Simulation summary

r2SCAN+rVV10 run on amorphous Ge6Te77S17 (at.%) (remark: a learned potential made the glass; the alloy has partly unmixed) finished: dens. = 5.19 g cm⁻³
r²SCAN run on ZnGaAl3 in P21/m (remark: elastically unstable) finished: mass per unit volume = 4.38 g cm⁻³
r2SCAN+rVV10 run on Y2Sb3 in P4/nmm, no spin finished: mass per unit volume = 6.37 g cm⁻³, cohesive energy of the solid = 4.42 eV per atom, total density of states (TDOS) at E_F = 0.559 per eV per atom
r2SCAN+U run on Ba3FeO5 in Pnma finished: mass per unit volume = 5.76 g cm⁻³, decomposition energy ΔE_d (compound minus competing phases) = 22 meV per atom
r2SCAN+U run on Li2VO2F in P-3m1 finished: mass per unit volume = 3.70 g cm⁻³, decomposition energy ΔE_d (compound minus competing phases) = 4 meV per atom
r2SCAN+U run on GdCu6O8Cl in Fm-3m finished: mass per unit volume = 5.91 g cm⁻³, decomposition energy ΔE_d (compound minus competing phases) = 3 meV per atom, total density of states (TDOS) at E_F = 0.19 per eV per atom
r²SCAN run on orthorhombic YMnO3 in Pnma finished: mass per unit volume = 5.65 g cm⁻³, decomposition energy ΔE_d (compound minus competing phases) = -24 meV per atom, cohesive energy of the solid = 6.20 eV per atom [measured: YMnO3 (hexagonal, P63cm): density 5.14 g/cm³ (single crystal)]
r2SCAN+rVV10 run on Ag2SiS3 in Imm2 finished: mass per unit volume = 4.54 g cm⁻³, decomposition energy ΔE_d (compound minus competing phases) = 48 meV per atom, cohesive energy of the solid = 3.81 eV per atom [measured: Ag2SiS3 (monoclinic, P21/c): density 4.3988 g/cm³ (calculated from X-ray cell)]
r²SCAN run on BaPbBO3Br in P3 finished: mass per unit volume = 4.949 g cm⁻³, mean nearest-neighbour (NN) spacing = 1.970 Å, lattice parameter a = 5.116 Å, lattice parameter c = 7.152 Å, mean nearest-neighbour (NN) distance of lead for a coordination number of 3 = 2.238 Å, mean nearest-neighbour (NN) distance of barium for a coordination number of 3 = 2.580 Å
r2SCAN+rVV10 run on simple cubic Bi finished: mass per unit volume = 10.27 g cm⁻³, cohesive energy of the solid = 2.49 eV per atom, total density of states (TDOS) at E_F = 0.525 per eV per atom [measured: Bi (R-3m): density 9747 kg/m³, cohesive energy 209.6 kJ/mol (enthalpy of atomisation)]
r2SCAN+U run on Ba3FeGe5O14 in C2 finished: mass per unit volume = 5.21 g cm⁻³
r²SCAN run on CrHf2NbN4 in I-4m2 finished: mass per unit volume = 10.65 g cm⁻³, mean nearest-neighbour (NN) spacing = 2.174 Å, lattice parameter a = 4.436 Å, lattice parameter c = 8.842 Å, mean bond length between the Hf site and its 6 nearest neighbours = 2.222 Å
r²SCAN run on Ac5Rh2 in C2/c finished: mass per unit volume = 9.14 g cm⁻³, decomposition energy ΔE_d (compound minus competing phases) = 21 meV per atom, cohesive energy of the solid = 4.57 eV per atom, total density of states (TDOS) at E_F = 1.02 per eV per atom
r²SCAN run on La8Au2Al in Imm2 finished: mass per unit volume = 7.33 g cm⁻³
r²SCAN run on HfTaCr4 in F-43m finished: mass per unit volume = 11.13 g cm⁻³, cohesive energy of the solid = 4.65 eV per atom, total density of states (TDOS) at E_F = 0.522 per eV per atom
r²SCAN run on SrMgIn3 in I-4m2 finished: mass per unit volume = 5.42 g cm⁻³, decomposition energy ΔE_d (compound minus competing phases) = -17 meV per atom, cohesive energy of the solid = 2.58 eV per atom, total density of states (TDOS) at E_F = 0.23 per eV per atom
r2SCAN+rVV10 run on amorphous Al74Ti26 oxide (remark: a learned potential made the glass) finished: mass density ρ_m = 3.372 g cm⁻³, modulus of elasticity in tension = 149.830 GPa, ⟨CN_cation⟩ = 4.872, average bond distance = 1.853 Å, formation energy E_f = -3.232 eV per atom
GGA-PBEsol run on Ag5Ge in C2/m finished: mass per unit volume = 10.14 g cm⁻³, mean nearest-neighbour (NN) spacing = 2.853 Å, lattice parameter a = 4.976 Å, length of lattice vector b = 8.586 Å, lattice parameter c = 4.989 Å, angle β between the conventional lattice vectors a and c = 109.9 deg
r2SCAN+rVV10 run on amorphous Al0.55Hf0.45O1.17N0.37 (remark: a learned potential made the glass) finished: mass density ρ_m = 6.658 g cm⁻³, modulus of elasticity in tension = 164.247 GPa, ⟨CN_cation⟩ = 5.080, average bond distance = 1.981 Å, formation energy E_f = -2.938 eV per atom
r²SCAN run on LaIn2Sn2 in Cmcm finished: mass per unit volume = 7.35 g cm⁻³
r²SCAN run on PbCd3SnTe5 in Cm finished: mass per unit volume = 7.151 g cm⁻³, mean nearest-neighbour (NN) spacing = 3.038 Å, lattice parameter a = 13.85 Å, length of lattice vector b = 6.285 Å, lattice parameter c = 9.783 Å, angle β between the conventional lattice vectors a and c = 134.8 deg
r²SCAN run on PdPt8 in I4/mmm finished: mass per unit volume = 20.2 g cm⁻³
r²SCAN run on AgCuAs2O6 in C2/c (remark: elastically unstable) finished: mass per unit volume = 4.98 g cm⁻³
r²SCAN run on TaCuAl in Cmcm, nonmagnetic calculation finished: mass per unit volume = 10.50 g cm⁻³, cohesive energy of the solid = 5.48 eV per atom, total density of states (TDOS) at E_F = 0.394 per eV per atom
r²SCAN run on MnCoCuGe2 in Pmma finished: mass per unit volume = 7.94 g cm⁻³, decomposition energy ΔE_d (compound minus competing phases) = 60 meV per atom, cohesive energy of the solid = 4.01 eV per atom, total density of states (TDOS) at E_F = 0.39 per eV per atom
r2SCAN+U run on La2ZnNiO6 in C2/m (remark: elastically unstable) finished: mass per unit volume = 7.19 g cm⁻³
r²SCAN run on Rb2SnP2 in Ibam finished: mass per unit volume = 3.41 g cm⁻³, decomposition energy ΔE_d (compound minus competing phases) = 8 meV per atom, cohesive energy of the solid = 2.79 eV per atom
r²SCAN run on Y3Rh2Cu in P-3m1 finished: mass per unit volume = 7.35 g cm⁻³, decomposition energy ΔE_d (compound minus competing phases) = 17 meV per atom, cohesive energy of the solid = 5.19 eV per atom, total density of states (TDOS) at E_F = 0.47 per eV per atom
r2SCAN+U run on V2SiO4 in Fddd finished: mass per unit volume = 4.23 g cm⁻³, decomposition energy ΔE_d (compound minus competing phases) = 156 meV per atom
r2SCAN+rVV10 run on amorphous Ge32Sb34Te34 (at.%) (remark: a learned potential made the glass) finished: dens. = 5.73 g cm⁻³
r²SCAN run on Sr8AlRh3O16 in I-42m finished: mass per unit volume = 5.71 g cm⁻³
rev-vdW-DF2 run on HgTaF6 in P-1 finished: mass per unit volume = 5.64 g cm⁻³, decomposition energy ΔE_d (compound minus competing phases) = -8 meV per atom